Calculated properties

formula; space group; theory; lightness in the CIE L*a*b* color space; CIELAB a*; b* coordinate in CIELAB colour space; C* (CIELAB color)
La3Ni7Ru2; R-3m; r2SCAN; 82; 0.00; 1; 1
MgZr3O; Cmcm; r2SCAN; 79; 0.00; 1; 1
Y4BiAs3; P63/mmc; r²SCAN+rVV10; 67; -1; 2; 2
Mg4TiTa3N8; R-3m; r2SCAN; 43; 3; -26; 26
Hf3RuN; Cmcm; r2SCAN; 75; 0.00; 2; 2
CsCl-type PrMg; -; r2SCAN; 82; -1; 6; 6
SrZnAs2; Pnma; r2SCAN; 67; 0.00; -5; 5
Y4InGe3; Pmm2; r2SCAN; 71; 0.00; -2; 2